Simulation summary

Q: What does PBEsol give for Al2 Cr1 Cu3 in Cmmm (remark: another spin order may be lower)?
A: The net magnetic moment is 3.33 μB per formula unit.

Q: What does r2SCAN give for Au1 Mn1 Pt6 in P4/mmm?
A: The net moment is 0.00 μB/formula unit.

Task: estimate the PBE result for Bi1 C1 Cr3 in Cmcm.
Answer: magnetic moment 0.00 μB per formula unit

Q: What does r2SCAN give for Ca1 Ge1 O4 Zn1 in I-4?
A: The magnetic moment per formula unit is 0.00 μB.

Task: estimate the r2SCAN result for Ca1 La12 Y3 in P4/mmm.
Answer: total magnetic moment 0.00 μB/formula unit

Task: estimate the r²SCAN+rVV10 result for Br6 Hf1 In2 in R-3.
Answer: magnetic moment per formula unit 0.00 μB

Q: What does PBEsol+SOC give for NiSnO3 in R3c (remark: not the ground state)?
A: The magnetic moment per formula unit is 2.00 μB.

Q: What does r²SCAN+rVV10 give for Br1 Cl1 Nb1 S2 in P-1?
A: The net magnetisation per formula unit is 0.00 Bohr magnetons.

Task: estimate the PBEsol result for B1 Co2 Nb1 in P2_1/c.
Answer: net magnetic moment 0.00 μB/formula unit

Task: estimate the r2SCAN result for Hf15TiO32 in R3m.
Answer: net magnetic moment 0.00 μB per formula unit

Q: What does optPBE-vdW give for Au2 Ti1 in I4/mmm?
A: The net magnetic moment is 0.40 μB per formula unit.

Q: What does r2SCAN give for Co1 Fe1 Ni2 in P4mm (remark: another spin order may be lower)?
A: The magnetic moment per formula unit is 6.09 μB.

Q: What does r2SCAN give for F1 O1 Ti1 in Pmn2_1?
A: The magnetic moment is 1.00 μB/formula unit.

Q: What does r²SCAN+SOC give for Co2 Fe2 Ni1 Pt1 in P4/mmm (remark: another spin order may be lower)?
A: The total spin moment is 10.91 μB per formula unit.

Q: What does r2SCAN give for Zr2PTe in R3m?
A: The total spin moment is 0.00 μB/formula unit.

Q: What does r²SCAN+U give for O6 Ra2 Re1 Ti1 in C2?
A: The net moment is 0.00 μB/formula unit.